First-principles data

amorphous Si67La20Zr13 oxynitride with 35% N
functional: r2SCAN+rVV10
remark: a learned potential made the glass
average Born dynamical charge of lanthanum: 4.07 e
average Born dynamical charge of nitrogen: -2.47 e
average Born dynamical charge of oxygen: -2.10 e
average Born dynamical charge of silicon: 3.28 e
average Born dynamical charge of zirconium: 4.57 e

Sc₂Sn (#194)
functional: r²SCAN
bare Drude plasma energy: 2.57 eV
smallest eigenvalue of the unscreened plasma frequency tensor: 2.34 eV
lowest-energy plasmon: 14.46 eV
αs (opaque sample): 51 %
VLT (10 nm film): 24 %
spectral extent of optical hyperbolicity: 0.00 eV

Na₃Ni(CO₃)(PO₄) (sodium nickel carbonophosphate) (#11)
functional: r2SCAN+U
total magnetic moment per atom: 0.00 μ_B/atom

Pd₆Sn₂P (#189)
functional: r²SCAN
total DOS at the Fermi energy calculated with SOC: 0.18 per eV per atom

Sr₈PtSi₂O₁₄ (#5)
functional: HSE06
calculated direct gap Eg^dir: 4.09 eV
calculated band gap with SOC: 3.95 eV
calculated lowest direct bandgap including spin-orbit interaction: 4.01 eV

V₃Cr₂Ni (#123)
functional: r²SCAN
saturation magnetic polarisation Js: 0.14 T
spin polarization at the Fermi level: 61 %

SrNi₂Si₂ (#63)
functional: r²SCAN
average atomic basin volume of strontium from Bader analysis: 19.2 Å³
average atomic basin volume of nickel from Bader analysis: 15.8 Å³
average atomic basin volume of silicon from Bader analysis: 19.6 Å³

C₆H₁₂N₂O₄ (#4)
functional: r2SCAN+rVV10
C 2p PDOS per atom integrated over occupied states: 2.5
VBM-referenced center of mass of the occupied C 2p partial DOS: -5.10 eV
H 1s PDOS per atom integrated over occupied states: 0.6
VBM-referenced center of mass of the occupied H 1s partial DOS: -5.69 eV
O 2p PDOS per atom integrated over occupied states: 4.7
VBM-referenced center of mass of the occupied O 2p partial DOS: -2.85 eV

Si₃GeO₈ (#81)
functional: r²SCAN
volumetric mass density: 2.626 g cm⁻³
mean nearest-neighbour distance: 1.627 Å
lattice constant a: 4.930 Å
cell length c: 7.412 Å
mean separation ⟨d⟩ between silicon and its 4 closest neighbors: 1.618 Å
mean separation ⟨d⟩ between germanium and its 4 closest neighbors: 1.729 Å

PdCu₂Au (#225)
functional: r²SCAN
total DOS at the Fermi energy calculated with SOC: 0.28 per eV per atom

BiSbTe₃ (#10)
functional: HSE06+SOC
thermoelectric power of the undoped crystal at 300 K: 77 μV/K
thermoelectric power of the undoped crystal at 600 K: 39 μV/K

w-aluminum nitride, complex of a substitutional B impurity at the Al site and the N self-interstitial
functional: PBE0
remark: the host may rearrange around B_Al–N_i(-3); B_Al–N_i(-3) may not be converged
Eb for B(Al)[0] + Nᵢ[3-] -> (B(Al)-Nᵢ)[3-] (positive = bound): 1.52 eV

TlPu₂O₆ (#162)
functional: r²SCAN
saturation magnetic polarisation Js: 0.62 T

Sr₃LaTi₄O₁₂ (#38)
functional: r2SCAN+U
enthalpy of formation: -3.50 eV atom⁻¹

MoAs₂ (molybdenum diarsenide) (#12), +2% equibiaxial strain in (010)
functional: r²SCAN
distance from molybdenum to the furthest atom in its first coordination sphere: 3.286 Å
lattice strain perpendicular to the (010) planes: -1.212 %

BaPdAgSb₂ (#129)
functional: r2SCAN+rVV10
main component Vzz of the EFG tensor at Ba: -0.30 ×10²¹ V/m²
barium electric field gradient (EFG) asymmetry parameter: 0.00
magnitude of the Ba quadrupole coupling constant: 1.70 MHz
highest nuclear quadrupole resonance frequency of barium: 0.848 MHz
main component Vzz of the EFG tensor at Pd: 1.02 ×10²¹ V/m²
palladium electric field gradient (EFG) asymmetry parameter: 0.00

Bi₁₂SnO₂₀ (#197)
functional: r²SCAN
powder SHG coefficient: 2.60 pm/V
maximum second-order NLO coefficient d for co-polarized fundamental and SH waves: 3.55 pm/V
n: 2.392
Miller δ: 0.025 pm/V

primitive tetragonal LuRh₄B₄
functional: r²SCAN
K0: 249 GPa

IrAsBr₂ (#156)
functional: r2SCAN+rVV10
mean atoms-in-molecules (AIM) charge on Ir: 0.05 e
mean atoms-in-molecules (AIM) charge on As: 0.59 e
mean atoms-in-molecules (AIM) charge on Br: -0.32 e

HfTi₂O₆ (#8), neutral Ti vacancy defect (site 1 of 2), supercell of 36 atoms
functional: PBEsol
total magnetization of the cell: 3.995 Bohr magnetons
maximum site-projected spin moment: 0.667 Bohr magnetons

Ba₂Rh₃AuSn₄ (#115)
functional: r²SCAN
ε2^inter(0.5 eV): 82
ε2^inter(0.75 eV): 49
ε2^inter(1 eV): 31
ε2^inter(1.25 eV): 20
ε2^inter(1.5 eV): 14
ε2^inter(2 eV): 12

Heusler CuAuZn2 (Fm-3m)
functional: r²SCAN
position of the strongest Raman peak: 156 cm⁻¹

Mg4B6O13 (I-43m)
functional: r²SCAN
mean atoms-in-molecules (AIM) charge on Mg: 1.76 e
mean atoms-in-molecules (AIM) charge on B: 2.44 e
mean atoms-in-molecules (AIM) charge on O: -1.67 e

C₁₈H₈B₂N₄O₄ (#2), at 2 GPa
functional: EV93
remark: doubtful
electron effective mass: 2.44 mₑ